[r2SCAN+U+rVV10] rhombohedral NiSiF₆·6H₂O (No. 148): electrons per atom (filled shells, Ni 3d) = 8.2, band centre from the valence band top (filled shells, Ni 3d) = -1.52 eV, electrons per atom (filled shells, H 1s) = 0.3, band centre from the valence band top (filled shells, H 1s) = -7.08 eV, electrons per atom (filled shells, Si 3p) = 0.6, band centre from the valence band top (filled shells, Si 3p) = -5.82 eV
[r2SCAN+rVV10] monoclinic WSnTiO₇ (No. 5): formation energy = -2.50 eV per atom
[MS-B86bl] TiCo2Al3 (P4/mmm), neutral Ti-on-Co antisite, 24-atom cell, from the pure elements (remark: doubtful: it includes the strain energy of another functional's geometry): formation energy = 2.38 eV
[r²SCAN] cubic HfCa₆S₈ (No. 225): computed least direct gap = 2.68 eV
[r²SCAN] La2MgAg4Sn3 (P-4m2): absorption of a small sphere in water (400 to 700 nm) = 17 μm²/μm³, absorption of a small sphere in water (700 to 1350 nm) = 7.1 μm²/μm³
[r²SCAN] MgSiO3 (Pbcn): nearest neighbours (Si–O) = 1.59 Å, nearest neighbours (Mg–O) = 2.01 Å
[r²SCAN] tetragonal Ga₂Sc₄N (No. 139), keeping the Y₄Ga₂N lattice: density of states within about 0.2 eV of the Fermi level = 0.615 states/eV per atom
[r2SCAN+rVV10] K2CoSe2 (Ibam): distance to the next valence band of its spin = 0.03 eV